Calculated properties

When Ta$_{2}$CAs (R3m, #160) is calculated with r²SCAN, the elastic constant (C11) is 368 GPa, the elastic constant (C12) is 118 GPa, the elastic constant (C13) is 186 GPa, the elastic constant (C33) is 407 GPa, the elastic constant (C44) is 168 GPa and the elastic constant (C14) is -14.3 GPa.

We ran r²SCAN on La2Y9Sc (P4/mmm) and found that its elastic constant (C11) is 54.9 GPa, its elastic constant (C12) is 31.1 GPa, its elastic constant (C13) is 26.9 GPa, its elastic constant (C33) is 57.0 GPa, its elastic constant (C44) is 35.5 GPa and its elastic constant (C66) is 37.8 GPa.